Q: What does r2SCAN+rVV10 give for Sr<sub>2</sub>GeSbAs (space group P2<sub>1</sub>/m)?
A: The cell volume is 314.8 Å³ and the number of atoms in the cell is 10.

Task: estimate the CHGNet 0.3.0 (machine-learned potential) result for SrCaFeSnO<sub>6</sub> (space group F-43m).
Answer: cell volume 510.8 Å³ and number of formula units Z 4

Q: What does PBE+D3(BJ) give for HgAgBrI (space group P3m1)?
A: The cell volume is 354.2 Å³ and the number of formula units Z is 3.

Task: estimate the MACE-MPA-0 (machine-learned potential) result for Pd<sub>5</sub>Ag<sub>3</sub> (space group Fmmm).
Answer: cell volume 523.3 Å³, number of formula units Z 4 and volume per atom 16.35 Å³

Task: estimate the MACE-MPA-0 (machine-learned potential) result for YAgOTe (space group R-3m).
Answer: cell volume (hexagonal axes, Z = 6) 511.0 Å³ and volume per atom 21.29 Å³

Q: What does r²SCAN give for MgHg<sub>3</sub>S<sub>4</sub> (space group R3m)?
A: The cell volume (hexagonal axes) is 605.5 Å³, the number of formula units Z is 3 and the volume per atom is 25.23 Å³.

Q: What does GGA-PBEsol give for Sc<sub>9</sub>Ni<sub>2</sub>Pd (space group Immm)?
A: The cell volume (24 atoms) is 470.9 Å³ and the volume per atom is 19.62 Å³.

Q: What does r²SCAN give for ScPtIn (space group P-62m)?
A: The cell volume (9 atoms) is 175.0 Å³ and the volume per atom is 19.45 Å³.

Task: estimate the LAK result for β-HfB<sub>2</sub>O<sub>5</sub>.
Answer: cell volume 275.5 Å³ and number of atoms in the cell 32

Q: What does r²SCAN give for Cu4AuGe (space group Imma)?
A: The cell volume (Z = 4) is 321.1 Å³.

Q: What does LDA give for MnCoPt3Ni3 (space group P-4m2)?
A: The cell volume (Z = 1) is 98.02 Å³.

Task: estimate the r²SCAN result for Ba<sub>2</sub>Ir<sub>2</sub>GaSn<sub>3</sub> (space group Cm).
Answer: cell volume (16 atoms) 416.3 Å³ and volume per atom 26.02 Å³

Q: What does GGA-PBE give for Ti2S2Te (space group I41md)?
A: The cell volume (Z = 4) is 456.7 Å³.

Task: estimate the r²SCAN result for Li5Ir2GaSi2 (space group R-3m).
Answer: cell volume (hexagonal axes) 439.2 Å³ and number of formula units Z 3

Task: estimate the LDA result for CdZnSSe (space group R3m).
Answer: cell volume (hexagonal axes) 276.3 Å³ and number of formula units Z 3

Task: estimate the MACE-MPA-0 (machine-learned potential) result for Fe<sub>3</sub>As (space group P6<sub>3</sub>/mmc).
Answer: cell volume (Z = 2) 93.77 Å³ and volume per atom 11.72 Å³

Task: estimate the r²SCAN result for InPa(BO<sub>3</sub>)<sub>2</sub> (space group R-3).
Answer: cell volume (hexagonal axes) 444.6 Å³, number of formula units Z 3 and volume per atom 14.82 Å³

Task: estimate the PBE+D3(BJ) result for WMo<sub>2</sub>S<sub>3</sub>Se<sub>3</sub> (space group Cm).
Answer: cell volume (Z = 2) 334.6 Å³

Task: estimate the r²SCAN result for NaRhSe<sub>2</sub> (space group P-3m1).
Answer: cell volume 81.60 Å³ and number of formula units Z 1

Task: estimate the revPBE result for Ag.
Answer: cell volume 73.49 Å³, number of atoms in the cell 4 and volume per atom 18.37 Å³

Q: What does PBE+D3(BJ) give for rocksalt BeTe?
A: The cell volume is 146.8 Å³ and the number of atoms in the cell is 8.

Task: estimate the MACE-MPA-0 (machine-learned potential) result for NpCl<sub>3</sub> (space group P6<sub>3</sub>/m).
Answer: cell volume 207.2 Å³ and number of formula units Z 2

Task: estimate the r²SCAN result for ordered Zn<sub>0.5</sub>Cd<sub>0.5</sub>Sb<sub>2</sub> (space group Pc).
Answer: cell volume (12 atoms) 401.9 Å³

Q: What does PET-OMAD-S (machine-learned potential) give for Li<sub>2</sub>PtF<sub>6</sub> (space group P4<sub>2</sub>/mnm)?
A: The cell volume is 197.6 Å³, the number of atoms in the cell is 18 and the volume per atom is 10.98 Å³.